First-principles data

crystal & symmetry & theory & bulk modulus [GPa] \\
\hline
Ge$_2$Pd$_6$Si & P$\bar{6}$2m & r²SCAN & 176 \\
B$_2$BiFO$_4$ & P3$_2$ & r²SCAN & 97 \\